First-principles data

* SrPdTl2 in Cmcm: r2SCAN meta-GGA wavelength (dip in reflectance) 460 nm, reflectance (dip in reflectance) 52 %
* MnPt12Sn3 in P4/mmm: r2SCAN meta-GGA formation energy -0.4 eV/atom
* rock-salt GeSe in Fm-3m, (311) surface, ending in half a plane of Ge over Se: r2SCAN meta-GGA outer atoms move out from slab middle (Ge) -0.29 Å
* K2Na2P4O12·2H2O in P-1: r2SCAN meta-GGA nearest neighbours (H–O) 0.97 Å, nearest neighbours (P–O) 1.48 Å, nearest neighbours (Na–O) 2.36 Å, nearest neighbours (K–O) 2.72 Å
* CuBe3AlO5 in #160: r2SCAN meta-GGA formation energy -2.7 eV/atom
* CaSnTeO6 in P312, at 600 K: r2SCAN meta-GGA median speed (heat carriers along the worst direction) 1.6 km/s, median lifetime (heat carriers along the worst direction) 7.2 ps
* RhPd8Ag2 in #12: r2SCAN meta-GGA electrons per atom (filled shells, Rh 4d) 8.1, band centre from the Fermi level (filled shells, Rh 4d) -2.52 eV, electrons per atom (filled shells, Pd 4d) 9.3, band centre from the Fermi level (filled shells, Pd 4d) -2.47 eV, electrons per atom (filled shells, Ag 4d) 9.8, band centre from the Fermi level (filled shells, Ag 4d) -4.28 eV
* MgCo4P12O36 in #1: r2SCAN+U formation energy -2.2 eV/atom
* ordered In0.625Ga0.375Te in #156: r2SCAN+D3(BJ) hole mass (harmonic mean over directions) 0.230 m_e
* Ti4Fe3Ir in #123: r2SCAN meta-GGA magnetisation 0.11 T, spin polarisation at Fermi level 38 %
* SrPd3Zn2 in #191: the RPA on the bulk modulus (on r2SCAN's orbitals) bulk modulus by the RPA 98 GPa
* Sc4BBrCl4 in #12: r2SCAN meta-GGA volume 21 Å³/atom
* Zn5Fe2O8 in #160: r2SCAN+U volume 11 Å³/atom
* K3LiMn2Cl9 in #164: HSE06 hybrid DFT calculated gap of one spin 5.13 eV
* BeHBr in #36: r2SCAN+rVV10 electron mass within layers 0.51 m_e, electron density of states mass 1.4 m_e, effective density of conduction states at 300 K 4.3e+19 per cm³, distance to the next conduction band 0.89 eV, hole mass 1.3 m_e, hole mass within layers 1.7 m_e
* Cu4AlInS6 in #8: r2SCAN+SOC (remark: doubtful: it includes the strain energy of another functional's geometry) formation energy -0.7 eV/atom
* ordered Cd0.75Zn0.25O in #31: r2SCAN + SOC (remark: The undoped crystal's own electrons and holes change the coefficient by 10 μV/K or more up to 10¹⁸ per cm³ at 300 K, up to 10¹⁹ at 600 K and up to 10²⁰ at 900 K, and the second set's often at heavier doping and lower temperature too. Those values, of which some even have their sign reversed, hang on the gap, and on giving electrons and holes the same relaxation time. r2SCAN usually makes a gap too narrow. HSE06 gives these bands a gap of 1.29 eV) undoped Seebeck coefficient (c, 300 K) -391 μV/K, undoped Seebeck coefficient (c, 600 K) -199 μV/K, undoped Seebeck coefficient (c, 900 K) -147 μV/K
* CoPt2Ni4 in #12, (100) surface, 8.4 Å film: HSE06 hybrid DFT (remark: doubtful) work function 4.4 eV
* Tl2TcI2Cl4 in #12: r2SCAN+rVV10 largest spin moment within a sphere 2.03 μB
* RaRhF5 in #71: r2SCAN meta-GGA r2SCAN gap without the coupling 0.48 eV
* Cd5Mn(OH)2Cl10 in R-3m: HSE06+D3 calculated least direct gap 2.05 eV, calculated band gap with spin-orbit coupling 1.95 eV, density 4.07 g/cm³, energy above competing phases 59 meV/atom
* MnMgC2O6 in #148: GGA-PBEsol net magnetic moment 0.5 μB/atom
* cubic YP(100)/tetragonal AlInP2(001) [zincblende (100)] stack: r2SCAN+rVV10 shortest distance across 2.93 Å, interface dipole -0.73 eV
* MgFePd4Ga2 in #123: r2SCAN meta-GGA field gradient Vzz (Mg) 0.06 ×10²¹ V/m², field gradient's asymmetry (Mg) 0.00, quadrupole coupling size (Mg) 0.283 MHz, highest NQR line (Mg) 0.085 MHz, field gradient Vzz (Fe) 2.07 ×10²¹ V/m², field gradient's asymmetry (Fe) 0.00